| Compound | Symmetry | Theory | Result |
|---|---|---|---|
| Ba₂MnNbO₆ | C2/c | r2SCAN+U | Ba root mean square displacement (1D RMSD) at 0 K 0.035 angstrom; Mn root mean square displacement (1D RMSD) at 0 K 0.037 angstrom; Nb root mean square displacement (1D RMSD) at 0 K 0.031 angstrom; O root mean square displacement (1D RMSD) at 0 K 0.058 angstrom |
| Y₅Mo₂O₁₂ | Pmn2₁ | r2SCAN+U | Y root mean square displacement (1D RMSD) at 0 K 0.035 angstrom; Mo root mean square displacement (1D RMSD) at 0 K 0.032 angstrom; O root mean square displacement (1D RMSD) at 0 K 0.055 angstrom |
| CaAl₂C₂ | P-3m1 | r2SCAN | Ca root mean square displacement (1D RMSD) at 0 K 0.046 angstrom; Al root mean square displacement (1D RMSD) at 0 K 0.044 angstrom; C root mean square displacement (1D RMSD) at 0 K 0.054 angstrom |
| α-Mg₃Bi₂ | P-3m1 | r2SCAN+rVV10 | Mg root mean square displacement (1D RMSD) at 0 K 0.069 angstrom; Bi root mean square displacement (1D RMSD) at 0 K 0.039 angstrom |
| CsSO₃F | P2₁/c | r2SCAN | Cs root mean square displacement (1D RMSD) at 0 K 0.051 angstrom; S root mean square displacement (1D RMSD) at 0 K 0.056 angstrom; O root mean square displacement (1D RMSD) at 0 K 0.084 angstrom; F root mean square displacement (1D RMSD) at 0 K 0.089 angstrom |
| K2Co(H2P2O7)2·2H2O | P-1 | r2SCAN+U | K root mean square displacement (1D RMSD) at 0 K 0.069 angstrom; Co root mean square displacement (1D RMSD) at 0 K 0.046 angstrom; H root mean square displacement (1D RMSD) at 0 K 0.130 angstrom; P root mean square displacement (1D RMSD) at 0 K 0.047 angstrom; O root mean square displacement (1D RMSD) at 0 K 0.067 angstrom |
| Sr₃LaP₃ | P2₁3 | r2SCAN+rVV10 | Sr root mean square displacement (1D RMSD) at 0 K 0.044 angstrom; La root mean square displacement (1D RMSD) at 0 K 0.038 angstrom; P root mean square displacement (1D RMSD) at 0 K 0.055 angstrom |
| D-type Er₂Si₂O₇ | - | r2SCAN | Er root mean square displacement (1D RMSD) at 0 K 0.030 angstrom; Si root mean square displacement (1D RMSD) at 0 K 0.039 angstrom; O root mean square displacement (1D RMSD) at 0 K 0.057 angstrom |
| Rb₂HfF₆ | P-3m1 | r2SCAN | Rb root mean square displacement (1D RMSD) at 0 K 0.053 angstrom; Hf root mean square displacement (1D RMSD) at 0 K 0.036 angstrom; F root mean square displacement (1D RMSD) at 0 K 0.076 angstrom |
| Li₂ThP₂ | P-3m1 | r2SCAN | Li root mean square displacement (1D RMSD) at 0 K 0.090 angstrom; Th root mean square displacement (1D RMSD) at 0 K 0.030 angstrom; P root mean square displacement (1D RMSD) at 0 K 0.050 angstrom |
| Y2Cu2O2TeS | P4mm | r2SCAN | Y root mean square displacement (1D RMSD) at 0 K 0.037 angstrom; Cu root mean square displacement (1D RMSD) at 0 K 0.057 angstrom; O root mean square displacement (1D RMSD) at 0 K 0.054 angstrom; Te root mean square displacement (1D RMSD) at 0 K 0.039 angstrom; S root mean square displacement (1D RMSD) at 0 K 0.053 angstrom |
| ZrRh₃B | Pm-3m | r2SCAN | Zr root mean square displacement (1D RMSD) at 0 K 0.037 angstrom; Rh root mean square displacement (1D RMSD) at 0 K 0.036 angstrom; B root mean square displacement (1D RMSD) at 0 K 0.055 angstrom |